Computed values

Compound & Symmetry & Functional & Remark & Result \\
\hline
P$\bar{3}$m1 HfTe$_{2}$(0001) grown on F$\bar{4}$3m InSb(110) & - & r²SCAN+rVV10 & - & shortest distance across the interface 3.49 Å; interface dipole barrier 0.140 eV \\
MgAg$_{6}$In & P4/mmm & DFT (r2SCAN) & - & resistivity × MFP, worst axis 11.2 ×10⁻¹⁶ Ω m² \\
Zr$_{3}$HfAl$_{8}$ & P3m1 & DFT-PBEsol & without LO-TO splitting & highest Γ-point phonon frequency 488 cm-1 \\
BiCu$_{3}$Se$_{3}$ & R$\bar{3}$ & DFT (r2SCAN) & - & 6s orbital population per Bi atom (occupied states) 2.0; centre of gravity of the occupied Bi 6s states with respect to the top of the valence band -10.94 eV; 6p orbital population per Bi atom (occupied states) 2.4; 3d orbital population per Cu atom (occupied states) 9.8; centre of gravity of the occupied Cu 3d states with respect to the top of the valence band -2.22 eV; 4p orbital population per Se atom (occupied states) 4.7 \\